Simulation summary

When CMn3Nb3 (I4_1md, No. 109) (double counting: fixed, bands: pbesol, kelvin: 600) is calculated with PBEsol+DMFT at 600 K with a fixed double counting, the relative DMFT spectral weight of the magnetic ions at the poorer gap edge (taken as 0 for no gap or a gap set by a wide band) is 0.00 %.
We ran r2SCAN on KLaSe2 (R-3m) and found that its ρ is 4.30 g/cc, its formation energy with respect to competing phases is -123 meV/atom and its cohesive energy of the solid is 4.57 eV per atom.
When N (P63/mmc) (+3% uniaxial strain along [11-20]) is calculated with LDA, the lowest q = 0 optical phonon frequency ν_opt (minus sign if imaginary) is -61.82 cm^-1.
We ran r2SCAN on Co3NiSb12 (R-3, No. 148) and found that its electric field gradient Vzz at Co is -1.81 ×10²¹ V/m², its electric field gradient asymmetry η at the cobalt nucleus is 0.35, its absolute value of eQV_zz/h at the cobalt nucleus is 18.4 MHz, its highest pure quadrupole resonance frequency of cobalt is 3.90 MHz, its electric field gradient Vzz at Ni is -1.66 ×10²¹ V/m² and its electric field gradient asymmetry η at the nickel nucleus is 0.00.
When F6NiV (P-1, No. 2) is calculated with r²SCAN+U, the elastic stiffness constant C44 is 54.3 GPa, the elastic stiffness constant C55 is 51.8 GPa, the elastic stiffness constant C66 is 40.3 GPa, the elastic stiffness constant C14 is 22.8 GPa, the elastic stiffness constant C15 is 3.2 GPa and the elastic stiffness constant C16 is -1.0 GPa.
We ran HSE06 on AlAuTe4Zn2 (I-42m, No. 121) (on the lattice of AgZn2AlTe4) and found that its lowest q = 0 optical phonon frequency ν_opt (minus sign if imaginary) is 36.75 cm^-1.
We ran HSE06 on BaO6RuV (P312, No. 149) and found that its calculated E_gap is 2.27 eV.
We ran r²SCAN+rVV10 on GeTe5Zr4 (C2/m, No. 12) and found that its bulk modulus B0 is 57 GPa.
When Al6Mg2Y (P6/mmm, No. 191) is calculated with r2SCAN, the 450 nm reflectance is 73 %, the 550 nm reflectance is 71 %, the 633 nm reflectance is 71 % and the 650 nm reflectance is 71 %.
When BiAlO3(11-20) (R3c)/K2Pt(110) (Fm-3m) is calculated with r²SCAN+rVV10, the work of interfacial separation is 1.30 J m-2, the shortest film–substrate distance is 2.47 angstrom and the interface dipole is 1.48 eV.
We ran r2SCAN on La3YNi4 (Pmm2) and found that its atomic volume is 22.0 Å³ per atom.
We ran r²SCAN+U on Br2I4Tl2U (C2/m, No. 12) and found that its magnetic moment per atom is 0.22 μ_B/atom.
We ran HSE06 + SOC on electrons in AuSbO3 (C2/m) and found that its Seebeck coefficient S at T = 600 K and doping concentration 1e+18 cm⁻³ is -367 uV/K, its Seebeck coefficient S at T = 600 K and doping concentration 1e+19 cm⁻³ is -282 uV/K and its Seebeck coefficient S at T = 600 K and doping concentration 1e+20 cm⁻³ is -115 uV/K.
We ran r2SCAN on Mg17RhZn11 (Cm, No. 8) and found that its calculated E_gap is 0.00 eV.
We ran r²SCAN + SOC on Cs2Pt (P63/mmc) (remark: The undoped crystal's own electrons and holes change the coefficient by 10 μV/K or more up to 10¹⁸ per cm³ at 900 K, and the second set's often at heavier doping and lower temperature too. Those values hang on the gap, and on giving electrons and holes the same relaxation time. HSE06 gives these bands a gap of 2.17 eV; The holes are so heavy that they may hop rather than move in bands, which the calculation assumes) and found that its intrinsic S at T = 900 K (DOS scattering model) is -930 uV/K.
We ran r2SCAN on La6O5Se9Ti3 (C2/m, No. 12) and found that its hull distance is 9 meV/atom, its cohesive energy of the solid is 5.89 eV per atom and its ρ is 6.01 g/cc.